DFT results

trigonal NbTiZrN3 [P3m1]; GGA-PBEsol; unit cell volume (Z = 1) 63.13 Å³
cubic AuCa2As [Fm-3m]; MS2; unit cell volume (Z = 4) 376.7 Å³
monoclinic Ga2Ti3HfSi4 [Cm]; PET-MAD-S 1.6 (machine-learned potential); unit cell volume 311.1 Å³; number of formula units Z 2
tetragonal Ga6MoNbZr8 [I-42m]; GGA-PBEsol; unit cell volume (32 atoms) 590.5 Å³; volume per atom 18.45 Å³
tetragonal BeMgTe2 [I-42d]; r²SCAN+rVV10; unit cell volume 438.9 Å³; number of atoms in the cell 16
monoclinic BiCdS2Br [C2/m]; MACE-MPA-0 (machine-learned potential); unit cell volume (20 atoms) 526.6 Å³
LiBr·H2O [Cmcm]; r²SCAN; unit cell volume 507.6 Å³; number of atoms in the cell 40; volume per atom 12.69 Å³
olivine-type Mg2GeSe4; r²SCAN+D4; unit cell volume 663.0 Å³; number of formula units Z 4
monoclinic NiIr2PtGe4 [Pm]; r²SCAN; unit cell volume 122.9 Å³; number of atoms in the cell 8; volume per atom 15.36 Å³
tetragonal BiLaTe [P4/nmm]; r²SCAN+rVV10; unit cell volume (Z = 2) 195.2 Å³
orthorhombic ZnHg2CdTeS3 [Amm2]; PET-MAD-S 1.6 (machine-learned potential); unit cell volume 422.4 Å³; number of formula units Z 2
tetragonal Ta2Ge [I4/mmm]; rVV10; unit cell volume (Z = 2) 106.5 Å³